Simulation summary

Sc2GeO4 in R-3m (at 3 GPa) was studied in r2SCAN, where its relative volume variation equals -5.417 %.

Sc₆MnCu₅ intermetallic in Immm, orthorhombic was studied in r2SCAN, where its Bader volume averaged over Sc sites equals 11.8 Å3, its Bader volume averaged over Mn sites equals 22.6 Å3 and its Bader volume averaged over Cu sites equals 23.0 Å3.

Within HSE06 with spin–orbit coupling, p-type conduction in barium bismuth oxide (Ba₃Bi₂O₆) in P1̄, triclinic (remark: The holes are so heavy that they may hop rather than move in bands, which the calculation assumes) is found to have a 300 K Seebeck coefficient when doped to 1e+18 carriers per cubic centimeter of 655 μV K⁻¹, a 300 K Seebeck coefficient when doped to 1e+19 carriers per cubic centimeter of 457 μV K⁻¹ and a 300 K Seebeck coefficient when doped to 1e+20 carriers per cubic centimeter of 259 μV K⁻¹.

zirconium niobium silver germanide (ZrNbAg₂Ge₄) in P4mm, tetragonal was studied in r2SCAN, where its electric field gradient Vzz at Zr equals 3.04 ×10²¹ V/m², its Zr quadrupolar asymmetry parameter ηQ equals 0.00, its size of the Zr NMR quadrupolar coupling CQ equals 12.9 MHz, its highest Zr NQR frequency equals 3.88 MHz, its electric field gradient Vzz at Nb equals -2.51 ×10²¹ V/m² and its Nb quadrupolar asymmetry parameter ηQ equals 0.00.

Within r2SCAN, TiNbAuZn in Pmmm is found to have a nearest-neighbour Au–Zn distance of 2.81 Å and a nearest-neighbour Ti–Nb distance of 2.81 Å.

rubidium silver telluride (RbAgTe) in P6₃/mmc, hexagonal was studied in r²SCAN+rVV10 shifted to the HSE06 gap, where its theoretical absorption onset energy minus bandgap equals 0.02 eV, its photon energy hν at the 10 per micron onset of direct absorption equals 2.15 eV, its α at 589 nm (direct transitions only) equals 8.5 per μm and its η_max of an ideal 0.5 μm thick solar cell (direct transitions only) equals 32.3 %.

Within r²SCAN with HSE06 band edges, In-site Sn (Sn(In)) in Cu₂InBSe₄ in I4̄, tetragonal is found to have a number of unpaired spins in charge state +1 of 0.00, a number of unpaired spins in charge state 0 of 1 and a number of unpaired spins in charge state -1 of 0.00.

the h-YInO₃ (101̄0)/cuprite cuprous oxide (110) heterointerface was studied in r²SCAN+rVV10 with HSE06 band edges, where its valence band lineup (film measured from the substrate) equals -1.59 eV and its conduction band lineup (film measured from the substrate) equals 0.03 eV.